Computed values

r2SCAN gives CoMnSrP2 (I-4m2) a resistivity times mean free path along worst axis of 27.7 ×10⁻¹⁶ Ω m² and a spin polarisation of current of 89 %.

HSE06 predicts that a substitutionally disordered alloy of CdGe(As0.104P0.896)2 (I-42d) has a gaps to the conduction edge at other points (zone-boundary point k = (0.5, 0.5, 0)) of 1.89 eV.

r2SCAN gives In4Mg2Sr3 (C2/m) a reflectance (450 nm) of 53 %, a reflectance (550 nm) of 55 %, a reflectance (633 nm) of 57 % and a reflectance (650 nm) of 57 %.

WC gives YCa3 (Cmmm) a density of states within about 0.2 eV of the Fermi level of 1.812 states/eV per atom and a mean Fermi velocity of 1.439 10⁵ m/s.